Within HSE06 hybrid DFT, Sn$_3$Ge$_4$Si$_3$ (#44) is found to have a maximum first-shell Si–neighbour separation r$_{max}$ of 2.581 Å. TaSi$_3$C$_4$ (#38) (P = 12 GPa) was studied in r2SCAN meta-GGA, where its maximum first-shell Si–neighbour separation r$_{max}$ equals 1.922 Å and its relative volume change equals -5.023 %.